Crystal, Symmetry, Method, Theoretical limit of the magnetic energy product (BH)_max [kJ/m³], Spin magnetisation [T]
NiPt5, C2/m, r2SCAN+SOC, 22, 0.33